DFT results

Task: estimate the r2SCAN result for Nb₃As₂ (space group P4/m, tetragonal).
Answer: absorptive part of the interband relative permittivity at 0.5 eV 82, absorptive part of the interband relative permittivity at 0.75 eV 53, absorptive part of the interband relative permittivity at 1 eV 39, absorptive part of the interband relative permittivity at 1.25 eV 32, absorptive part of the interband relative permittivity at 1.5 eV 28 and absorptive part of the interband relative permittivity at 2 eV 21